Calculations on tetragonal CuLa2P3Rh4 [P-4m2] with r2SCAN meta-GGA yield a mean Bader charge (La) of 1.60 e, a mean Bader charge (Rh) of -0.44 e, a mean Bader charge (Cu) of 0.05 e and a mean Bader charge (P) of -0.50 e.
Calculations on Ir3Zn5 [Cmmm] with r2SCAN meta-GGA yield a mean Bader charge (Ir) of -0.79 e and a mean Bader charge (Zn) of 0.47 e.
Calculations on triclinic C10H7Cl2NO [P-1] with r²SCAN+rVV10 yield a mean Bader charge (C) of 0.24 e, a mean Bader charge (H) of 0.08 e, a mean Bader charge (O) of -1.16 e, a mean Bader charge (N) of -1.30 e and a mean Bader charge (Cl) of -0.24 e.
With r2SCAN meta-GGA, we obtain for CrMn2GeN [P-4m2] a mean Bader charge (Cr) of 0.92 e, a mean Bader charge (Mn) of 0.87 e, a mean Bader charge (Ge) of -0.97 e and a mean Bader charge (N) of -1.69 e.